Calculated properties

Formula & Symmetry & Theory & Mobility of electrons at 900 K by AMSET [cm²/(V s)] & Peak power factor with electrons at 900 K by AMSET [μW/(cm K²)] & Seebeck coefficient with 10¹⁹ electrons per cm³ at 900 K by AMSET [μV/K] & Peak figure of merit with electrons at 900 K for an assumed lattice & Mobility of electrons at 900 K by AMSET along the second-best axis [cm²/(V s)] & Rate at which polar phonons scatter electrons in the pure crystal at 900 K [per ps] \\
\hline
tetragonal Be$_2$GeP$_4$Sn & I$\bar{4}$ & AMSET without the carriers' screening of phonons (r2SCAN's bands fitted to HSE06's, with spin-orbit coupling) & 58 & 67.5 & -454 & 1.68 & 75 & 51.5 \\